Computed values

When tetragonal Ta5Mo4Ir in P4/mmm is calculated with r2SCAN, the distance to the convex hull is 58 meV/atom, the E_coh is 7.24 eV per atom, the DOS at EF is 0.50 per eV per atom, the bare Sommerfeld coefficient is 11.8 mJ/(mol K²), the density ρ is 14.85 g cm⁻³ and the E_form (SOC) is -0.305 eV per atom.
When monoclinic LaCoIn in C2/m is calculated with r2SCAN, the distance to the convex hull is 111 meV/atom, the E_coh is 4.01 eV per atom, the DOS at EF is 0.50 per eV per atom, the bare Sommerfeld coefficient is 3.54 mJ/(mol K²) and the density ρ is 7.67 g cm⁻³.
We ran r2SCAN+U on monoclinic YTiSi2O7 in C2 and found that its vib. entropy (50 K) is 8 J/(mol K), its vib. entropy (100 K) is 35 J/(mol K), its vib. entropy (200 K) is 106 J/(mol K), its vib. entropy (298 K) is 169 J/(mol K), its vib. entropy (600 K) is 320 J/(mol K) and its vib. entropy (1000 K) is 449 J/(mol K).
We ran r2SCAN+rVV10 on orthorhombic KLiUSe3 in Cmcm and found that its distance to the convex hull is 0.0 meV/atom, its E_coh is 4.33 eV per atom, its DOS at EF is 0.34 per eV per atom, its bare Sommerfeld coefficient is 4.86 mJ/(mol K²), its density ρ is 5.38 g cm⁻³ and its E_form (SOC) is -1.560 eV per atom.
We ran r2SCAN+rVV10 on Cu6MnTaTe8 in P-4m2 and found that its distance to the convex hull is 29 meV/atom, its E_coh is 3.76 eV per atom, its DOS at EF is 0.15 per eV per atom, its bare Sommerfeld coefficient is 5.8 mJ/(mol K²), its density ρ is 6.71 g cm⁻³ and its E_form (SOC) is -0.218 eV per atom.
When tetragonal Ti2V2N in P4/mmm is calculated with PBEsol+DMFT, the Sommerfeld parameter γ is 16.805 mJ/(mol K²).
When cubic ordered In1.5Ga0.5O3 in Ia-3 is calculated with r2SCAN, the vib. entropy (50 K) is 5.5 J/(mol K), the vib. entropy (100 K) is 22.5 J/(mol K), the vib. entropy (200 K) is 63.0 J/(mol K), the vib. entropy (298 K) is 98.0 J/(mol K), the vib. entropy (600 K) is 174.5 J/(mol K) and the vib. entropy (1000 K) is 235.5 J/(mol K).
When MoO2Te in P-1 is calculated with r2SCAN+U, the molar heat capacity at constant volume at 50 K is 20.0 J/(mol K), the molar heat capacity at constant volume at 100 K is 41.2 J/(mol K), the molar heat capacity at constant volume at 200 K is 70.4 J/(mol K), the molar heat capacity at constant volume at 298 K is 83.6 J/(mol K), the molar heat capacity at constant volume at 600 K is 95.2 J/(mol K) and the molar heat capacity at constant volume at 1000 K is 98.0 J/(mol K).
We ran r2SCAN+rVV10 on amorphous La53Ti33Si14 oxide (remark: a learned potential made the glass) and found that its lattice vibrational entropy at 300 K is 2.56 k_B per atom and its energy of zero-point motion is 67.2 meV/atom.
We ran PBEsol+DMFT on a (110) thin film of Ti2WRh (roughly 9 Å in thickness, outermost Ti sites occupied by Zr) and found that its Sommerfeld parameter γ is 10.152 mJ/(mol K²).
We ran r2SCAN on tetragonal CoRu3Ir12 in P4/mmm and found that its distance to the convex hull is 10 meV/atom, its E_coh is 6.85 eV per atom, its DOS at EF is 0.80 per eV per atom, its bare Sommerfeld coefficient is 30.2 mJ/(mol K²), its density ρ is 19.92 g cm⁻³ and its E_form (SOC) is -0.035 eV per atom.
We ran PBEsol+DMFT on Pd2GeSi in Fm-3m and found that its Sommerfeld parameter γ is 3.868 mJ/(mol K²).
When AlPS2Se2 in P1 is calculated with PBEsol, the min. optical phonon freq. at Γ (imag. as negative) is 69.69 cm^-1, the mean clamped-ion dielectric constant is 6.333, the mean coefficient of linear thermal expansion at T = 300 K is 12.77 ×10⁻⁶ K⁻¹, the average Grüneisen parameter at 300 K is 0.547, the isobaric heat capacity at 300 K is 131.04 J/(mol K) and the entropy at 298.15 K is 178.86 J/(mol K).
We ran r2SCAN on NiSn with 1/10 of the Sn sublattice occupied by Zn and found that its volume change on formation from the elements is -9.00 %, its heat of formation is -0.224 eV/atom and its E_hull (compound itself excluded from the hull) is 0.048 eV/atom.
When a tetragonal Ir3RhAl4(100) slab in I4/mmm (4.2-Å-thick slab) is calculated with PBEsol+DMFT, the Sommerfeld parameter γ is 10.008 mJ/(mol K²).
We ran r2SCAN, quasi-harmonic to first order, at constant pressure, with the electrons' part, if any on monoclinic CaYBiSe4 in P2/m and found that its heat capacity at constant pressure at 300 K (r2SCAN) is 170.8 J/(mol K).
When tetragonal LaNi2P2 in I4/mmm is calculated with PET-OMAD-S (machine-learned potential), the min. optical phonon freq. at Γ (imag. as negative) is 78.75 cm^-1, the mean coefficient of linear thermal expansion at T = 300 K is 18.12 ×10⁻⁶ K⁻¹, the average Grüneisen parameter at 300 K is 2.405, the isobaric heat capacity at 300 K is 119.50 J/(mol K) and the entropy at 298.15 K is 155.70 J/(mol K).
When tetragonal Y5CoPd4 in P4/mmm is calculated with PBEsol+DMFT, the Sommerfeld parameter γ is 24.21 mJ/(mol K²).
When orthorhombic TiAg in Pmma (+1.2% equibiaxial strain in (010)) is calculated with PBEsol+DMFT, the Sommerfeld parameter γ is 12.308 mJ/(mol K²).
When monoclinic Zn2MoO5 in C2/m is calculated with PET-MAD, harmonic, at constant volume, on a structure that the potential relaxed and DFT didn't, the harmonic heat capacity at 298 K by a learned potential is 155.2 J/(mol K).
When HfCrN in P4/nmm (+2% uniaxial strain along [001], other dimensions held) is calculated with PBEsol+DMFT, the Sommerfeld parameter γ is 4.836 mJ/(mol K²).
When tetragonal NbSi4C5 in I-4m2 is calculated with r2SCAN, the min. optical phonon freq. at Γ (imag. as negative) is 133.1 cm^-1, the mean coefficient of linear thermal expansion at T = 300 K is 0.878 ×10⁻⁶ K⁻¹, the average Grüneisen parameter at 300 K is 0.247, the isobaric heat capacity at 300 K is 153.4 J/(mol K) and the entropy at 298.15 K is 129.1 J/(mol K).
When monoclinic Ag8InSn2 in C2/m is calculated with r2SCAN, the distance to the convex hull is 118 meV/atom, the E_coh is 2.80 eV per atom, the DOS at EF is 0.29 per eV per atom, the bare Sommerfeld coefficient is 7.6 mJ/(mol K²), the density ρ is 9.08 g cm⁻³ and the E_form (SOC) is 0.095 eV per atom.
When triclinic ZnCr3Ge3Ta5N16 in P1 is calculated with a learned potential, harmonic, at constant volume, without any electrons' part, on a structure that the potential relaxed and DFT didn't, the harmonic heat capacity at 298 K by a learned potential is 493 J/(mol K).